Computed values

## CaCu₃O₄ [Pm3̄n], evaluated at temperature T = 600 K
r2SCAN results
lattice thermal conductivity (kL): 7.1 W/mK
isotopically pure κph: 7.2 W/mK
lattice thermal conductivity at a crystallite size of 100 nm: 5.7 W/mK
lattice thermal diffusivity: 1.9 mm²/s
isochoric heat capacity Cv: 3.67 MJ/(m³ K)
anharmonic linewidth/frequency (heat-capacity-weighted, %): 2.7